{"compound": "Y2Te3", "space_group": "Fddd", "system": "gap: HSE06, wavelength: 589, thickness: 500", "method": "r²SCAN with spin-orbit coupling, by independent particles and with the shift to HSE06's gap, where absorption reaches 1 per μm", "remark": "1.01 eV above the gap", "photon energy at which absorption reaches 1 per μm with spin-orbit coupling [eV]": 1.93}